Computed values

Q: What does DFT (LDA) give for Ca$_5$PdAu$_4$ (P4/mmm)?
A: The conventional cell volume is 214.1 Å³ and the number of atoms in the cell is 10.

Task: estimate the Stillinger-Weber (force field) result for Hg4SSe2Te (Pmm2).
Answer: unit cell volume 228.7 Å³, number of formula units Z 1 and volume per atom 28.59 Å³

Task: estimate the PET-OMat-S (machine-learned potential) result for MoCoSi (F$\bar{4}$3m).
Answer: volume of the unit cell 170.6 Å³ and number of atoms in the cell 12

Task: estimate the rVV10 result for Nb$_5$W$_3$ (Cmmm).
Answer: volume of the unit cell 281.9 Å³ and number of formula units Z 2

Q: What does DFT (r2SCAN) give for ZnW2O5 (P21)?
A: The unit cell volume (Z = 8) is 721.3 Å³.

Task: estimate the DFT-PBEsol result for Hf6CoPd2 (Amm2).
Answer: unit-cell volume (18 atoms) 333.4 Å³

Task: estimate the hybrid DFT (HSE06) result for Hf2Pd3Au4 (C2/m).
Answer: volume of the unit cell 305.1 Å³, number of atoms in the cell 18 and volume per atom 16.95 Å³

Task: estimate the DFT (r2SCAN) result for Sr5Al9 (R-3m).
Answer: cell volume (hexagonal axes, 42 atoms) 1057 Å³ and volume per atom 25.16 Å³

Task: estimate the r2SCAN+rVV10 result for Al$_3$BN$_4$ (Cm).
Answer: unit cell volume (16 atoms) 148.0 Å³ and volume per atom 9.250 Å³

Q: What does rev-vdW-DF2 give for Ga$_2$PI (P3m1)?
A: The cell volume (Z = 4) is 494.1 Å³.

Task: estimate the PET-OMAD-S (machine-learned potential) result for Zr$_2$TaNbO$_8$F$_2$ (P2).
Answer: unit cell volume (14 atoms) 184.2 Å³

Task: estimate the DFT (r2SCAN) result for TaVNi (Amm2).
Answer: unit cell volume 329.8 Å³ and number of atoms in the cell 24

Task: estimate the hybrid DFT (HSE06) result for HfSi$_3$CGe$_3$ (R3m).
Answer: volume of the unit cell (hexagonal axes) 473.8 Å³ and number of formula units Z 3

Task: estimate the DFT-PBEsol result for La$_2$RhNiB$_2$N$_2$ (P$\bar{4}$m2).
Answer: conventional cell volume (8 atoms) 105.1 Å³ and volume per atom 13.14 Å³

Task: estimate the DFT (r2SCAN) result for ZrRhIrIn (I$\bar{4}$m2).
Answer: unit cell volume (8 atoms) 135.9 Å³

Task: estimate the MACE-MPA-0+D3(BJ) (machine-learned potential) result for KScSn$_2$O$_6$ (Amm2).
Answer: volume of the conventional unit cell (Z = 2) 271.3 Å³